Calculations on Ga3Al2P4As (#160) with GGA-PBE yield a cell volume (hexagonal axes) of 642.0 Å³ and a number of atoms in the cell of 30.
Calculations on Ca4Bi4O8IBr3 (#8) with GGA-PBEsol yield a cell volume of 792.5 Å³ and a number of formula units Z of 2.
With r²SCAN, we obtain for ScNi2Si2 (#139) a cell volume (Z = 2) of 137.1 Å³.
With LAK, we obtain for A15 V3Ge (Pm-3n) a cell volume (Z = 2) of 114.8 Å³ and a volume per atom of 14.35 Å³.
With optPBE-vdW, we obtain for MgZn5S4Se2 (#156) a cell volume (Z = 1) of 264.2 Å³ and a volume per atom of 22.01 Å³.
With AM05, we obtain for YN (#194) a cell volume of 67.29 Å³, a number of formula units Z of 2 and a volume per atom of 16.82 Å³.
With rev-vdW-DF2, we obtain for RhSb3S8 (#166) a cell volume (hexagonal axes) of 787.7 Å³ and a number of formula units Z of 3.
Calculations on TiPd4Cu5 (#2) with r²SCAN yield a cell volume (10 atoms) of 132.8 Å³.